DFT results

| formula | space group | theory | result |
|---|---|---|---|
| Sr3C3H2 | Cmcm | r2SCAN meta-GGA | mean Bader basin volume (Sr) 20.1 Å³; mean Bader basin volume (C) 17.4 Å³; mean Bader basin volume (H) 17.2 Å³ |
| Pd<sub>2</sub>SSc<sub>6</sub> | P2<sub>1</sub>/c | r2SCAN meta-GGA | mean Bader basin volume (Sc) 15.5 Å³; mean Bader basin volume (Pd) 36.7 Å³; mean Bader basin volume (S) 24.2 Å³ |
| Mn2SnO4 | Pbam | r2SCAN+U | mean Bader basin volume (Mn) 10.3 Å³; mean Bader basin volume (Sn) 9.8 Å³; mean Bader basin volume (O) 12.6 Å³ |
| SrYCuSe3 | Pnma | r2SCAN meta-GGA | mean Bader basin volume (Sr) 19.4 Å³; mean Bader basin volume (Y) 14.9 Å³; mean Bader basin volume (Cu) 14.6 Å³; mean Bader basin volume (Se) 32.8 Å³ |
| O<sub>12</sub>RhRu<sub>2</sub>Sr<sub>6</sub> | C2/m | r2SCAN meta-GGA | mean Bader basin volume (Sr) 16.3 Å³; mean Bader basin volume (Rh) 10.8 Å³; mean Bader basin volume (Ru) 9.9 Å³; mean Bader basin volume (O) 13.3 Å³ |
| Al<sub>6</sub>Cu<sub>6</sub>Y | Immm | r2SCAN meta-GGA | mean Bader basin volume (Y) 15.1 Å³; mean Bader basin volume (Cu) 16.5 Å³; mean Bader basin volume (Al) 11.8 Å³ |
| Br<sub>7</sub>Cs<sub>2</sub>KSn<sub>2</sub> | I4/mmm | r2SCAN+rVV10 | mean Bader basin volume (Cs) 41.8 Å³; mean Bader basin volume (K) 28.1 Å³; mean Bader basin volume (Sn) 21.8 Å³; mean Bader basin volume (Br) 43.6 Å³ |
| AuCZr<sub>2</sub> | Cmcm | r2SCAN meta-GGA | mean Bader basin volume (Zr) 13.7 Å³; mean Bader basin volume (Au) 24.6 Å³; mean Bader basin volume (C) 14.6 Å³ |
| CuPd<sub>2</sub>Ti | Pmmn | r2SCAN meta-GGA | mean Bader basin volume (Ti) 9.5 Å³; mean Bader basin volume (Pd) 17.3 Å³; mean Bader basin volume (Cu) 12.4 Å³ |
| MnSc<sub>3</sub>Te<sub>2</sub>Zr<sub>3</sub> | P-62m | r2SCAN meta-GGA | mean Bader basin volume (Sc) 12.8 Å³; mean Bader basin volume (Zr) 21.5 Å³; mean Bader basin volume (Mn) 27.0 Å³; mean Bader basin volume (Te) 32.6 Å³ |
| F<sub>5</sub>NbORb<sub>2</sub> | I4mm | r2SCAN meta-GGA | mean Bader basin volume (Rb) 26.4 Å³; mean Bader basin volume (Nb) 8.8 Å³; mean Bader basin volume (O) 18.5 Å³; mean Bader basin volume (F) 17.0 Å³ |
| Ba<sub>8</sub>Bi<sub>3</sub>I<sub>4</sub>P | R-3m | r2SCAN+rVV10 | mean Bader basin volume (Ba) 31.5 Å³; mean Bader basin volume (Bi) 60.9 Å³; mean Bader basin volume (P) 48.2 Å³; mean Bader basin volume (I) 57.8 Å³ |
| SiTe<sub>2</sub>Zr<sub>6</sub> | P-62m | r2SCAN meta-GGA | mean Bader basin volume (Zr) 18.1 Å³; mean Bader basin volume (Si) 24.1 Å³; mean Bader basin volume (Te) 30.7 Å³ |
| CuLiO<sub>4</sub>Sn | C2/m | r2SCAN meta-GGA | mean Bader basin volume (Li) 3.4 Å³; mean Bader basin volume (Cu) 8.3 Å³; mean Bader basin volume (Sn) 10.0 Å³; mean Bader basin volume (O) 14.3 Å³ |
| GeO<sub>6</sub>SiSn | P312 | r2SCAN meta-GGA | mean Bader basin volume (Sn) 9.9 Å³; mean Bader basin volume (Ge) 5.8 Å³; mean Bader basin volume (Si) 2.5 Å³; mean Bader basin volume (O) 11.4 Å³ |
| Cl<sub>4</sub>FeRb<sub>2</sub> | I4/mmm | r2SCAN+U+rVV10 | mean Bader basin volume (Rb) 27.8 Å³; mean Bader basin volume (Fe) 10.8 Å³; mean Bader basin volume (Cl) 31.4 Å³ |